{"formula": "CaN2Zn2", "sg": "P-3m1", "xc": "GGA-PBEsol", "conventional cell volume [Å³]": 60.27, "number of formula units Z": 1}
{"formula": "CN3Zr4", "sg": "Cmmm", "xc": "PET-OMAD-S (machine-learned potential)", "conventional cell volume [Å³]": 192.3, "number of atoms in the cell": 16, "volume per atom [Å³]": 12.02}
{"formula": "NiCoPt2O6", "sg": "R3", "xc": "r2SCAN+U", "conventional cell volume (hexagonal axes) [Å³]": 315.9, "number of atoms in the cell": 30}
{"formula": "Sc8Sn2Te", "sg": "C2/m", "xc": "r²SCAN", "conventional cell volume (Z = 2) [Å³]": 521.2}
{"formula": "Cs2H2SSe", "sg": "Pm", "xc": "r²SCAN", "conventional cell volume [Å³]": 197.0, "number of atoms in the cell": 6}
{"formula": "bismuth nickel oxide (BiNiO3)", "sg": "Pm-3m", "xc": "WC", "conventional cell volume [Å³]": 53.76, "number of formula units Z": 1}
{"formula": "BaLa2Ni2O7", "sg": "I4/mmm", "xc": "PBE+U", "conventional cell volume [Å³]": 317.3, "number of formula units Z": 2, "volume per atom [Å³]": 13.22}
{"formula": "AuRh5", "sg": "P4/mmm", "xc": "GGA-PBEsol", "conventional cell volume (6 atoms) [Å³]": 84.54, "volume per atom [Å³]": 14.09}